First-principles data

[r2SCAN+rVV10] AgCl4K2Na in Imma, No. 74: volume = 25 Å³ per atom
[DFT-HSE06] chalcopyrite MgSiAs2 in I-42d, Pb substituting for Mg, 1 in 10: lattice constant a = 5.992 Å, lattice constant c = 10.60 Å, mean distance from the doped site to its 4 nearest neighbours = 2.890 Å, change in volume per atom = 1.607 %
[DFT-r2SCAN] Al2Pt3Sr in P6/mmm, No. 191, (11-21) face, outermost layer SrPt2Al2, subsurface Pt: work function = 3.8 eV
[r2SCAN+rVV10] LiMoOsIr in F-43m: density = 14.81 g/cm³, energy above competing phases = 114 meV/atom, cohesive energy = 6.03 eV/atom, states at Fermi level = 0.154 per eV per atom
[r2SCAN-L] MoAs2 in P63/mmc: formation energy = -0.2 eV per atom
[DFT-r2SCAN] F14Ga3Na5 in P2_1/c, No. 14: electrons per atom (filled shells, Ga 4s) = 0.4, band centre from the valence band top (filled shells, Ga 4s) = -5.08 eV, electrons per atom (filled shells, Ga 4p) = 0.6, band centre from the valence band top (filled shells, Ga 4p) = -3.02 eV, electrons per atom (filled shells, F 2p) = 5.7, band centre from the valence band top (filled shells, F 2p) = -1.45 eV
[DFT-HSE06] Fe2Li3O6Ti in P-1, No. 2: sizes of the largest moments within atomic spheres (Fe) = 3.74 μB, sizes of the largest moments within atomic spheres (O) = 0.10 μB
[r2SCAN+rVV10] Tl2TcBr2F4 in C2/m: nearest neighbours (Tc–F) = 1.94 Å, nearest neighbours (Tc–Br) = 2.53 Å, nearest neighbours (Tl–F) = 2.81 Å
[r2SCAN+rVV10 shifted to the HSE06 gap] Cl6CsSbTl2 in R3, No. 146: refractive index at long wavelengths = 1.93, electronic permittivity = 3.73, refractive index at 589 nm = 2.00, birefringence at long wavelengths = 0.054, birefringence at 589 nm = 0.063, Abbe number = 19
[DFT-PBEsol] Pt2Ga2Sn in P-3m1: lowest optical phonon at the zone centre (negative if imaginary) = 55.79 cm⁻¹
[r2SCAN-L] I6Na2Tc in R-3, No. 148, Te_I center, 1 out of 24 (remark: doubtful: it includes the strain energy of another functional's geometry): substitution energy = 0.7 eV
[r2SCAN with HSE06 band edges] Na4MgTeO6 in C2, interstitial H: unpaired electrons (charge +1) = 0.00, unpaired electrons (charge 0) = 1, unpaired electrons (charge -1) = 0.00
[DFT-r2SCAN] O14RhSi2Sr8 in C2, No. 5: bulk over shear modulus = 2.28, longitudinal sound speed = 5.53 km/s, transverse sound speed = 2.91 km/s, mean sound speed = 3.26 km/s, Debye temperature = 397 K, minimum lattice thermal conductivity = 1.1 W/(m K)
[DFT-r2SCAN] Y2NiGe4 in Amm2 (remark: metallic, and in good metals electrons carry most of the heat): bulk over shear modulus = 1.65, longitudinal sound speed = 5.02 km/s, transverse sound speed = 2.91 km/s, mean sound speed = 3.23 km/s, Debye temperature = 358 K, minimum lattice thermal conductivity = 0.84 W/(m K)
[DFT-r2SCAN] FeGa5Hf in P4/mmm, No. 123: field gradient Vzz (Hf) = -7.17 ×10²¹ V/m², field gradient's asymmetry (Hf) = 0.00, quadrupole coupling size (Hf) = 584 MHz, highest NQR line (Hf) = 125 MHz, field gradient Vzz (Fe) = 3.04 ×10²¹ V/m², field gradient's asymmetry (Fe) = 0.00
[r2SCAN+rVV10] K2Te in Fm-3m: vibrational free energy (50 K) = 16 meV/atom, vibrational free energy (100 K) = 7 meV/atom, vibrational free energy (200 K) = -24 meV/atom, vibrational free energy (298 K) = -68 meV/atom, vibrational free energy (600 K) = -246 meV/atom, vibrational free energy (1000 K) = -542 meV/atom
[r2SCAN+rVV10] 76SiO2–24ZrO2 glass (mol%) (remark: a learned potential made the glass; the cells have voids; this method failed its lab check; its conductivities tend to be low): Allen-Feldman thermal conductivity (600 K) = 0.894 W/(m K)
[DFT-r2SCAN] AsLaOTa in P4/nmm, No. 129: resistivity times mean free path along worst axis = 149 ×10⁻¹⁶ Ω m², spin polarisation of current = -1 %
[DFT-PBEsol] CoSiV in F-43m, No. 216: lowest optical phonon at the zone centre (negative if imaginary) = 308.6 cm⁻¹, mean lattice thermal conductivity at 300 K = 59.14 W/(m K), mean lattice thermal conductivity at 300 K with a single isotope of each element = 59.91 W/(m K)
[DFT-r2SCAN] Au4Cu2Zn in I4/mmm, No. 139: quadrupole coupling size (Zn) = 9.61 MHz, highest NQR line (Zn) = 2.88 MHz
[r2SCAN+rVV10] AuCeSb2 in P4/nmm, No. 129: nearest neighbours (Au–Sb) = 2.86 Å, nearest neighbours (Sb–Sb) = 3.12 Å, nearest neighbours (Ce–Sb) = 3.22 Å
[DFT-r2SCAN] GeO5Sm2 in C2/c, No. 15: density = 6.34 g/cm³, energy above competing phases = 6 meV/atom
[r2SCAN+U] BaO7Si2V in Cmcm, No. 63, temperature: 600 K: frequency below which heat is carried in 100 nm grains (50%) = 86 cm-1, frequency below which heat is carried in 100 nm grains (90%) = 461 cm-1
[DFT-r2SCAN] TaV2Fe3 in P4/mmm: shear modulus = 85.6 GPa, Young's modulus = 213 GPa, Poisson ratio = 0.24, density = 9.44 g/cm³, hydrostatic bulk modulus = 139 GPa, universal anisotropy index = 0.01
[r2SCAN+rVV10] C40H24N2Ni2O10 in P-1: bulk over shear modulus = 2.65, longitudinal sound speed = 3.79 km/s, transverse sound speed = 1.90 km/s, mean sound speed = 2.13 km/s, Debye temperature = 283 K, minimum lattice thermal conductivity = 0.84 W/(m K)
[DFT-r2SCAN] K2O3Pb in Cmc2_1, No. 36 (remark: without LO-TO splitting): highest zone-center phonon = 595 cm⁻¹
[DFT-r2SCAN] monoclinic Cr3Se4 in C2/m, No. 12: mean on site force constant (Cr) = 128 N/m, mean on site force constant (Se) = 114 N/m
[DFT-r2SCAN] OS3Zn4 in P-43m, No. 215 (remark: without LO-TO splitting): highest zone-center phonon = 400 cm⁻¹
[G0W0@HSE06] AlFe2O6V in R3, No. 146, start: HSE06: band gap by G0W0 from HSE06 = 2.20 eV, least direct gap within one spin by G0W0 from HSE06 = 2.23 eV, splitting of the conduction edge between the spins by G0W0 from HSE06 = 1.96 eV, splitting of the valence edge between the spins by G0W0 from HSE06 = 1.86 eV
[r2SCAN+rVV10] C16H19OP in P2_1, No. 4: field gradient Vzz (P) = -1.96 ×10²¹ V/m², field gradient's asymmetry (P) = 0.30, field gradient Vzz (O) = 8.62 ×10²¹ V/m², field gradient's asymmetry (O) = 0.02, quadrupole coupling size (O) = 5.34 MHz, highest NQR line (O) = 1.60 MHz
[r2SCAN+rVV10] C9H13NO3S2 in Pmn2_1, No. 31: nearest neighbours (C–H) = 1.08 Å, nearest neighbours (C–C) = 1.39 Å, nearest neighbours (O–S) = 1.46 Å, nearest neighbours (C–N) = 1.49 Å, nearest neighbours (C–S) = 1.77 Å
[r2SCAN+U] O5V4 in I4/m, No. 87: bulk modulus = 185 GPa